crystal; space group; system; theory; remark; result
Ru2P on InGaP2(110); -; -; r²SCAN with HSE06 band edges; this method failed its lab check; hole barrier 1.11 eV
orthorhombic InF3; No. 62; -; r²SCAN; -; "bulk over shear modulus 0.83; longitudinal sound speed 3.23 km/s; transverse sound speed 2.20 km/s; mean sound speed 2.39 km/s; Debye temperature 286 K; minimum lattice thermal conductivity 0.68 W/(m K)"
orthorhombic SrLaAl; No. 63; -; r²SCAN; -; "elastic constant (C44) 12.3 GPa; elastic constant (C55) 24.1 GPa; elastic constant (C66) 17.2 GPa"
Cr2As; P4/nmm; (100) surface, 8.7 Å film; PBEsol+DMFT; -; "largest lasting moment of a d shell in the paramagnet 3.792 μB; largest instantaneous moment of a d shell 3.971 μB"
orthorhombic CsPuNbO6; No. 74; -; HSE; -; calculated band gap 2.09 eV
orthorhombic CuZn3; No. 63; -; r²SCAN; -; "electrons per atom (filled shells, Cu 3d) 9.8; band centre from the Fermi level (filled shells, Cu 3d) -3.36 eV; electrons per atom (filled shells, Zn 3d) 10; band centre from the Fermi level (filled shells, Zn 3d) -7.94 eV"
ScZrN2; P4/mmm; -1% uniaxial strain along [110]; PET-OMAD-S (machine-learned potential); -; "energy relative to the unstrained cell 1.668 meV/atom; uniaxial stress, positive in tension -4.798 GPa"
trigonal BaTiAs2O8; No. 147; -; HSE; -; calculated smallest direct gap 4.855 eV
monoclinic Hf3S5Se; No. 8; -; r²SCAN+rVV10; doubtful; electron effective mass 0.60 m_e
monoclinic CsRbCdBr4; No. 11; -; r²SCAN+rVV10; -; "quadrupole coupling size (Rb) 10.2 MHz; highest NQR line (Rb) 5.18 MHz; field gradient Vzz (Cd) -2.31 ×10²¹ V/m²; field gradient's asymmetry (Cd) 0.45"
trigonal Ti2TaS2Se4; No. 156; fixed Ti2VS2Se4 cell; LDA; -; density of states within about 0.2 eV of the Fermi level 0.423 states/eV per atom
cuspidine-type Gd4Ga2O9; -; -; r²SCAN; -; "elastic constant (C44) 60.5 GPa; elastic constant (C55) 59.0 GPa; elastic constant (C66) 65.0 GPa; elastic constant (C15) 9.3 GPa; elastic constant (C25) -0.2 GPa; elastic constant (C35) 6.2 GPa"